{"compound": "In6P5As", "space_group": "C222, No. 21", "method": "r2SCAN meta-GGA", "volume of the unit cell (24 atoms) [Å³]": 628.7}
{"compound": "C17H17N3O4", "space_group": "P1", "method": "r2SCAN+rVV10", "volume of the unit cell [Å³]": 357.5, "number of formula units Z": 1, "volume per atom [Å³]": 8.720}